ordered Hg₀.₂₅Mg₀.₇₅Te (space group Amm2), uniaxial ε_[001] = +2%, ε_⊥ = 0 by CAM-B3LYP -> computed energy band gap 4.20 eV
CsK₂ScP₂O₈ (space group P3̄m1) by DD-r2SCANH with spin-orbit coupling -> computed energy band gap 8.37 eV
ordered Ge₀.₂₅Si₀.₇₅ (space group Cmcm), (001) biaxial strain, ε = -2.25% by GW (G0W0@HSE06) -> computed energy band gap 0.80 eV
Y3Ni3Cd2N2 (space group R-3m) by r2SCAN -> computed energy band gap 0.00 eV